Calculated properties

Q: What does SCAN give for alpha-spodumene (AlLiSi₂O₆)?
A: The volume of the conventional unit cell (40 atoms) is 387.2 Å³.

Task: estimate the r2SCAN+rVV10 result for orthorhombic AuPtZr [Cmcm, orthorhombic].
Answer: volume of the conventional unit cell 214.3 Å³ and number of formula units Z 4

Task: estimate the SevenNet-l3i5 (machine-learned potential) result for MnAl [Pm-3m].
Answer: volume of the conventional unit cell (Z = 1) 25.61 Å³

Task: estimate the GFN1-xTB (tight binding) result for monoclinic Mo₃WS₈ [Cm, monoclinic] (remark: doubtful: it relaxed to a cell whose proportions differ from the given one's by over 8%).
Answer: volume of the conventional unit cell (24 atoms) 418.0 Å³

Q: What does PET-OMat-S (machine-learned potential) give for tetragonal V₂ZrN₃ [P4/mmm, tetragonal]?
A: The volume of the conventional unit cell is 121.8 Å³ and the number of formula units Z is 2.

Task: estimate the PBEsol, at 300 K with vibrations, on the crystal relaxed again in that result for alpha-MoSi₂.
Answer: volume of the conventional unit cell (6 atoms) 80.28 Å³ and volume per atom 13.38 Å³

Task: estimate the DFT (PBE) result for cubic NiMg₃O₄ [Pm-3m, cubic].
Answer: volume of the conventional unit cell 75.76 Å³ and number of atoms in the cell 8

Q: What does DFT (PBEsol) give for cubic CdAuLaCa [F-43m, cubic]?
A: The volume of the conventional unit cell is 414.1 Å³, the number of formula units Z is 4 and the volume per atom is 25.88 Å³.

Task: estimate the DFT (PBE) result for double perovskite TiZnLa₂O₆.
Answer: volume of the conventional unit cell (Z = 2) 253.6 Å³

Task: estimate the HSE06 hybrid DFT result for NaCl-type GaTe.
Answer: volume of the conventional unit cell 201.1 Å³, number of formula units Z 4 and volume per atom 25.13 Å³

Q: What does HSE06 hybrid DFT give for orthorhombic GeWO₄ [Cmmm, orthorhombic]?
A: The volume of the conventional unit cell (Z = 2) is 122.6 Å³.

Q: What does r2SCAN+rVV10 give for tetragonal PtRb₂Cl₄ [P4/mmm, tetragonal]?
A: The volume of the conventional unit cell (Z = 1) is 217.8 Å³.

Q: What does MACE-MPA-0 (machine-learned potential) give for tetragonal AgAuHf [P4/mmm, tetragonal]?
A: The volume of the conventional unit cell is 111.6 Å³, the number of atoms in the cell is 6 and the volume per atom is 18.61 Å³.

Task: estimate the DFT (PBEsol) result for tetragonal VTiO₄ [P-42₁m, tetragonal].
Answer: volume of the conventional unit cell (Z = 2) 119.8 Å³ and volume per atom 9.980 Å³

Q: What does r2SCAN meta-GGA give for monoclinic Al₂Fe₃Nb₃ [C2/c, monoclinic]?
A: The volume of the conventional unit cell (Z = 12) is 1403 Å³.

Q: What does DFT (PBEsol) give for tetragonal Al₃Ni₂V [P4/mmm, tetragonal]?
A: The volume of the conventional unit cell is 74.74 Å³ and the number of atoms in the cell is 6.